DFT results

| compound | symmetry | functional | unscreened plasma energy of free electrons [eV] | lowest plasmon [eV] | sunlight absorbed by an opaque piece [%] | daylight through a 10 nm film [%] | width of hyperbolic range [eV] | mean interband ε2 from 800 to 2500 nm |
|---|---|---|---|---|---|---|---|---|
| Sc$_{4}$GeAsS$_{2}$ | P2/m | r2SCAN | 3.90 | 17.99 | 59 | 37 | 0.00 | 6.5 |